When AgZnCdTlS4 (I-4, tetragonal) is calculated with PBE0 (remark: doubtful: it includes the strain energy of another functional's geometry), the energy relative to the composition-weighted average of AgCd2TlS4 and AgZn2TlS4 in their I-42m forms is -1.637 meV/atom.